LaEuMn2O6 (No. 123)
functional: DFT (PBEsol)
unit cell volume: 111.2 Å³
number of atoms in the cell: 10
volume per atom: 11.12 Å³